r²SCAN+rVV10 run on tetragonal CuInSnTe4 (I-4, #82) finished: cell volume per atom = 33 Å³/atom